DFT results

When NiZrSi [P6<sub>3</sub>mc, No. 186] (using the TiNiSi cell parameters) is calculated with PBEsol, the mean NN distance is 2.371 Å and the average distance from the Zr site to its 14 nearest neighbors is 2.745 Å.
When ordered HgSe<sub>0.2</sub>Te<sub>0.8</sub> [I-4m2, No. 119] (using the Cd<sub>5</sub>SeTe<sub>4</sub> cell parameters) is calculated with r2SCAN, the mean NN distance is 2.792 Å and the average distance from the Hg site to its 4 nearest neighbors is 2.804 Å.
We ran HSE06 on Zr<sub>3</sub>GeO<sub>8</sub> [I-42m, No. 121] (sheared by +2.4% between the [001] and [110] axes) and found that its mean NN distance is 1.936 Å, its shortest center-to-vertex distance in the Ge coordination polyhedron is 1.770 Å and its largest Ge–ligand distance in the first coordination shell is 1.772 Å.
We ran r2SCAN on SrYIn4 [I-4m2] and found that its mean NN distance is 2.977 Å, its length of lattice vector a is 4.589 Å, its lattice parameter c is 16.86 Å and its average distance from the In site to its 3 nearest neighbors is 2.732 Å.
We ran r2SCAN on the (100) face of CuCa<sub>2</sub>O<sub>3</sub> [Immm, No. 71] (4.8 Å slab) and found that its mean NN distance is 1.986 Å, its separation of the film's two opposite outermost atomic planes is 3.475 Å and its minimum nearest-neighbour distance is 1.892 Å.
We ran r2SCAN on the (100) face of TiWO<sub>4</sub> [P2<sub>1</sub>2<sub>1</sub>2, No. 18] (11.6 Å slab) and found that its mean NN distance is 1.902 Å, its separation of the film's two opposite outermost atomic planes is 11.66 Å and its minimum nearest-neighbour distance is 1.828 Å.
We ran r2SCAN on the (110) face of Mo<sub>3</sub>Ti<sub>5</sub> [P4/mmm, No. 123] (4.5 Å slab) and found that its mean NN distance is 2.520 Å, its separation of the film's two opposite outermost atomic planes is 2.187 Å and its minimum nearest-neighbour distance is 2.501 Å.
When NbCuO<sub>3</sub> [C2/m, No. 12] (under biaxial strain of +2.4% in the (001) plane, other dimensions fixed) is calculated with r2SCAN, the mean NN distance is 1.848 Å, the shortest center-to-vertex distance in the O coordination polyhedron is 1.789 Å and the largest O–ligand distance in the first coordination shell is 2.104 Å.
We ran r2SCAN on Ga<sub>2</sub>S<sub>2</sub>Se [Cc, No. 9] (remark: doubtful: two programs disagree under PBEsol) and found that its mean NN distance is 2.274 Å.
When ordered In<sub>0.6</sub>Al<sub>0.4</sub>As [I-4m2, No. 119] (using the In<sub>3</sub>Al<sub>2</sub>P<sub>5</sub> cell parameters) is calculated with r2SCAN, the mean NN distance is 2.466 Å and the average distance from the As site to its 4 nearest neighbors is 2.484 Å.
When the (100) face of Ni<sub>8</sub>Ti [I4/mmm, No. 139] (14.9 Å slab) is calculated with r2SCAN, the mean NN distance is 2.448 Å, the separation of the film's two opposite outermost atomic planes is 13.60 Å and the minimum nearest-neighbour distance is 2.391 Å.
When Ag<sub>4</sub>Mg<sub>2</sub>La [I4/mmm, No. 139] (using the SrMg<sub>2</sub>Ag<sub>4</sub> cell parameters) is calculated with r2SCAN, the mean NN distance is 2.859 Å and the average distance from the La site to its 20 nearest neighbors is 3.569 Å.
We ran r2SCAN on VFe2Cu [I-4m2] (on the lattice of VCuPd2) (remark: doubtful) and found that its mean NN distance is 2.622 Å and its average distance from the Fe site to its 12 nearest neighbors is 2.692 Å.
We ran r2SCAN on the (100) face of GaIr<sub>2</sub>Ti [I4/mmm, No. 139] (6.1 Å slab) and found that its mean NN distance is 2.567 Å, its separation of the film's two opposite outermost atomic planes is 4.843 Å and its minimum nearest-neighbour distance is 2.503 Å.
We ran PBEsol on the (11-20) face of CuGdGe [P6<sub>3</sub>/mmc, No. 194] (8.4 Å slab) and found that its mean NN distance is 2.554 Å, its separation of the film's two opposite outermost atomic planes is 6.402 Å and its minimum nearest-neighbour distance is 2.374 Å.
When the (10-10) surface of MnNi3Zn2 [P-3m1] (3.5 Å film) is calculated with PBEsol, the mean NN distance is 2.324 Å, the separation of the film's two opposite outermost atomic planes is 2.670 Å and the minimum nearest-neighbour distance is 2.250 Å.
When the (110) face of HgSnS<sub>2</sub> [P-1, No. 2] (9.2 Å slab) is calculated with r2SCAN, the mean NN distance is 2.506 Å, the separation of the film's two opposite outermost atomic planes is 8.842 Å and the minimum nearest-neighbour distance is 2.434 Å.
When the (100) surface of monoclinic Lu2O3 [C2/m] (17.9 Å film) is calculated with HSE06, the mean NN distance is 2.179 Å, the separation of the film's two opposite outermost atomic planes is 16.99 Å and the minimum nearest-neighbour distance is 2.124 Å.
When Sr<sub>4</sub>O<sub>2</sub>SBr<sub>2</sub> [C2/m, No. 12] is calculated with r2SCAN (remark: doubtful: two programs disagree under PBEsol), the mean NN distance is 2.601 Å and the length of lattice vector a is 16.05 Å.
We ran HSE06 on the (110) face of TlKCl<sub>2</sub> [Fm-3m, No. 225] (8.0 Å slab) and found that its mean NN distance is 3.267 Å, its separation of the film's two opposite outermost atomic planes is 5.318 Å and its minimum nearest-neighbour distance is 3.242 Å.
When the (100) face of In<sub>5</sub>Ag<sub>4</sub> [C2/m, No. 12] (15.0 Å slab) is calculated with PBEsol, the mean NN distance is 2.835 Å, the separation of the film's two opposite outermost atomic planes is 15.11 Å and the minimum nearest-neighbour distance is 2.750 Å.
We ran HSE06 on Ag<sub>3</sub>Sc<sub>3</sub>Te<sub>2</sub>Se<sub>4</sub> [C2/m, No. 12] (sheared by +1.12% between the [001] and [010] axes) and found that its mean NN distance is 2.753 Å, its shortest center-to-vertex distance in the Se coordination polyhedron is 2.674 Å and its largest Se–ligand distance in the first coordination shell is 3.008 Å.
When OsLu<sub>2</sub>LiO<sub>6</sub> [P2<sub>1</sub>/c, No. 14] (using the LiLa<sub>2</sub>OsO<sub>6</sub> cell parameters) is calculated with PBEsol, the mean NN distance is 2.058 Å and the average distance from the Lu site to its 8 nearest neighbors is 2.471 Å.
We ran PBEsol on CrC [Cmcm, No. 63] (using the CrB cell parameters) and found that its mean NN distance is 1.918 Å and its average distance from the C site to its 2 nearest neighbors is 1.984 Å.